Computed values

According to PBEsol, NbPtAg3Pd (P1) has a volume of the unit cell (Z = 2) of 192.0 Å³.
According to PBEsol, HfZrCrN3 (Imm2) (remark: doubtful) has a volume of the unit cell of 127.8 Å³, a number of formula units Z of 2 and a volume per atom of 10.65 Å³.
At the r²SCAN level, BaZn(SeO3)2 (P2_1/c) shows a volume of the unit cell of 706.8 Å³ and a number of atoms in the cell of 40.
According to r2SCAN+rVV10, C20H12MnN2O4 (C2/c) has a volume of the unit cell of 1599 Å³ and a number of formula units Z of 4.
According to r2SCAN, at 300 K with vibrations, CaZn2 (Imma) has a volume of the unit cell (Z = 4) of 252.5 Å³.
According to r2SCAN+U, Co3ZrO5 (Pca2_1) has a volume of the unit cell of 835.9 Å³, a number of atoms in the cell of 72 and a volume per atom of 11.61 Å³.
According to MACE-MPA-0 (machine-learned potential), MoMg (Pm-3m) has a volume of the unit cell (Z = 1) of 34.73 Å³.
According to r²SCAN, Nb4ZnGaC2 (P-6m2) has a volume of the unit cell (Z = 1) of 116.2 Å³ and a volume per atom of 14.52 Å³.
At the PBEsol level, ThPtSi (P6_3mc) shows a volume of the unit cell of 124.2 Å³ and a number of atoms in the cell of 6.
At the r²SCAN level, RbTl2Cu2F7 (I4/mmm) shows a volume of the unit cell of 370.8 Å³ and a number of formula units Z of 2.
At the r²SCAN level, CdPdRh2O6 (Cmmm) shows a volume of the unit cell of 227.8 Å³ and a number of formula units Z of 2.
According to HSE06, ScAsO3 (Pnma) has a volume of the unit cell of 237.4 Å³, a number of formula units Z of 4 and a volume per atom of 11.87 Å³.
According to SevenNet-0 (machine-learned potential), CaRu2Al3 (P4/mmm) has a volume of the unit cell (6 atoms) of 100.2 Å³.
At the PET-MAD-S 1.6 (machine-learned potential) level, tantalum mononitride (P6_3/mmc) shows a volume of the unit cell (Z = 2) of 42.99 Å³.
At the r²SCAN level, KPbCoH6 (Cm) shows a volume of the unit cell (Z = 2) of 219.0 Å³.
According to PET-MAD-S 1.6 (machine-learned potential), Cd2Zn2Se3Te (C2) has a volume of the unit cell of 432.5 Å³ and a number of formula units Z of 2.
According to SevenNet-0 (machine-learned potential), ordered Na0.5Li0.5ScO2 (C2/m) has a volume of the unit cell (16 atoms) of 181.5 Å³.
According to PET-MAD-S 1.6 (machine-learned potential), AlB2-type yttrium diboride has a volume of the unit cell of 36.72 Å³ and a number of formula units Z of 1.
At the r2SCAN+U level, FeMoO3 (P-1) shows a volume of the unit cell of 113.4 Å³, a number of formula units Z of 2 and a volume per atom of 11.34 Å³.
At the r²SCAN level, Eu2ZnGe2OS6 (P-42_1m) shows a volume of the unit cell (24 atoms) of 539.5 Å³.
According to r2SCAN+rVV10, thallium trichloride (P6_3/m) has a volume of the unit cell of 223.8 Å³ and a number of atoms in the cell of 8.
At the r2SCAN+rVV10 level, Tl2CdSiTe4 (I-42m) shows a volume of the unit cell of 503.7 Å³ and a number of atoms in the cell of 16.
At the WC level, rutile stannic oxide shows a volume of the unit cell (Z = 2) of 72.73 Å³.
According to vdW-DF-cx, Pd8Cu7In3 (Cmmm) has a volume of the unit cell of 514.1 Å³ and a number of atoms in the cell of 36.
According to PBEsol, InGa3P3Sb (P1) has a volume of the unit cell of 186.4 Å³ and a number of formula units Z of 1.
At the SevenNet-l3i5 (machine-learned potential) level, SrScAg2Ga2 (P-3m1) shows a volume of the unit cell of 136.5 Å³ and a number of formula units Z of 1.
At the HSE06 level, MgHg3STe3 (Amm2) shows a volume of the unit cell of 518.5 Å³ and a number of formula units Z of 2.
According to PET-MAD-S 1.6 (machine-learned potential), Mg3Se2S (Cmc2_1) has a volume of the unit cell (Z = 4) of 602.3 Å³ and a volume per atom of 25.10 Å³.
At the PBE+U level, Gd3Pt2Ga5Ge4 (Immm) shows a volume of the unit cell (Z = 2) of 545.2 Å³ and a volume per atom of 19.47 Å³.
At the HSE12s level, LuPt3Ge (P4mm) shows a volume of the unit cell of 91.98 Å³ and a number of formula units Z of 1.
According to r²SCAN, Cd3HgSeTe3 (R3m) has a volume of the unit cell (hexagonal axes) of 808.6 Å³ and a number of formula units Z of 3.
At the PBE level, Ta3SnS6 (P63/mcm) shows a volume of the unit cell of 429.9 Å³ and a number of formula units Z of 2.